Simulation summary

When Rb3Ca2Cl7 (I4/mmm, #139) is calculated with MACE-MPA-0 (machine-learned potential), the conventional cell volume is 803.3 Å³ and the number of formula units Z is 2.
We ran r²SCAN on Cs2AlH4F (P4/mmm) and found that its conventional cell volume (8 atoms) is 161.2 Å³.
We ran MACE-MPA-0 (machine-learned potential) on GaB3SbP3 (R3m, #160) and found that its conventional cell volume (hexagonal axes) is 364.2 Å³, its number of formula units Z is 3 and its volume per atom is 15.18 Å³.
We ran GGA-PBEsol on CrB-type manganese monoboride and found that its conventional cell volume (8 atoms) is 64.40 Å³.